Computed values

According to r2SCAN+rVV10, HfSnS4 (space group P-3m1) has a volume of the unit cell of 136.3 Å³ and a number of formula units Z of 1. According to r2SCAN+U, VAg3F6 (space group C2/m) has a volume of the unit cell (20 atoms) of 296.8 Å³. At the SCAN level, RuZrSi (space group P-62m) shows a volume of the unit cell (9 atoms) of 141.0 Å³ and a volume per atom of 15.67 Å³. According to PET-OMAD-S (machine-learned potential), Al4GaAs5 (space group I-4m2) has a volume of the unit cell of 457.4 Å³, a number of atoms in the cell of 20 and a volume per atom of 22.87 Å³. At the LDA level, Pb2SnSeTe2 (space group P-3m1) shows a volume of the unit cell (Z = 1) of 181.5 Å³. According to HSE06+D3(BJ), BiAuOSe (space group P4/nmm) has a volume of the unit cell of 143.4 Å³ and a number of formula units Z of 2. At the PBE+D3(BJ) level, In4AsP3 (space group P-43m) shows a volume of the unit cell (8 atoms) of 212.0 Å³ and a volume per atom of 26.51 Å³. According to BEEF-vdW, Er6Pd2Si (space group P-62m) has a volume of the unit cell of 221.6 Å³, a number of formula units Z of 1 and a volume per atom of 24.62 Å³.